{"formula": "NiB(111) [Cmcm]/AlGaN2(110) [Pmc2_1] [wurtzite (10-10)] contact, coincidence cell 2", "xc": "r²SCAN+rVV10 with HSE06 band edges", "remark": "this method failed a lab check: a barrier's change between two metals on one substrate", "n-type Schottky barrier height [eV]": 2.07, "p-type Schottky barrier height [eV]": 2.32}
{"formula": "hexagonal BiHf4AsP2", "sg": "P-6m2, No. 187", "xc": "DFT-r2SCAN", "a-axis plasma energy [eV]": 2.7, "ω_p (E ∥ c) [eV]": 1.9}
{"formula": "a-Si0.23Te0.51Se0.26", "xc": "r²SCAN+rVV10", "remark": "a learned potential made the glass", "static dielectric constant ε_0": 13.0}
{"formula": "orthorhombic Mg3Cd2S3Se2", "sg": "Imm2, No. 44", "case": "+1.6% biaxial strain in the (010) plane", "xc": "optB88-vdW", "average electron effective mass [m0]": 0.19}
{"formula": "tetragonal copper magnesium tin selenide (Cu2MgSnSe4)", "sg": "P-42m, No. 111", "case": "holes", "xc": "r²SCAN with spin–orbit coupling", "remark": "The undoped crystal's own electrons and holes change the coefficient by 10 μV/K or more up to 10²⁰ per cm³ at 300 K, up to 10²¹ at 600 K and up to 10²¹ at 900 K, and the second set's often at heavier doping and lower temperature too. Those values, of which some even have their sign reversed, hang on the overlap, and on giving electrons and holes the same relaxation time. r2SCAN can close a real gap. HSE06 gives these bands a gap of 0.40 eV", "S at carrier concentration 1e+18 cm⁻³ and T = 900 K [uV/K]": -10, "S at carrier concentration 1e+19 cm⁻³ and T = 900 K [uV/K]": -6, "S at carrier concentration 1e+20 cm⁻³ and T = 900 K [uV/K]": 40, "S at carrier concentration 1e+21 cm⁻³ and T = 900 K [uV/K]": 144}
{"formula": "Fm-3m LiF(100) on I4/mmm Ba2ZnN2(001)", "xc": "r²SCAN+rVV10", "separation work [J m-2]": 0.503, "shortest distance across the interface [Å]": 2.11, "interface dipole [eV]": 1.11}
{"formula": "HfTiNb8", "sg": "Cmmm", "case": "+4.5% biaxial strain in the (010) plane", "xc": "PET-MAD-S 1.6 (machine-learned potential)", "frequency of the lowest Γ-point optical mode (negative values denote imaginary frequencies) [cm-1]": 36.86}
{"formula": "monoclinic Y4CTe2 (001) surface", "sg": "C2/m, No. 12", "case": "14.6 Å film", "xc": "DFT-r2SCAN", "computed energy gap [eV]": 0.00}
{"formula": "tetragonal NbScAs", "sg": "P4/nmm, No. 129", "xc": "PET-OMAD-S (machine-learned potential)", "frequency of the lowest Γ-point optical mode (negative values denote imaginary frequencies) [cm-1]": 124.9}
{"formula": "Sc2MnPtC", "sg": "P4/mmm", "xc": "DFT-r2SCAN", "intensity reflection coefficient at 450 nm [%]": 39, "intensity reflection coefficient at 550 nm [%]": 40, "intensity reflection coefficient at 633 nm [%]": 45, "intensity reflection coefficient at 650 nm [%]": 47}
{"formula": "tetragonal Ru2ErP2", "sg": "I4/mmm, No. 139", "xc": "DFT-r2SCAN", "free-carrier plasma frequency [eV]": 4.38, "root mean square (RMS) electron velocity on the Fermi surface [×10⁵ m/s]": 5.61, "electrical resistivity times electron MFP [×10⁻¹⁶ Ω m²]": 15.9, "smallest principal plasma frequency [eV]": 3.80, "max. plasma freq. [eV]": 5.36, "product of resistivity and electron mean free path along the most favourable axis [×10⁻¹⁶ Ω m²]": 11.4}
{"formula": "monoclinic NiPdPtFe", "sg": "P2/m, No. 10", "xc": "WC", "electronic density of states near the Fermi level (within about 0.2 eV) [states/eV per atom]": 0.989, "average v_F [10⁵ m/s]": 3.032, "spin polarization P close to the Fermi level [%]": -63.01, "largest atomic spin magnetic moment [Bohr magnetons]": 3.093}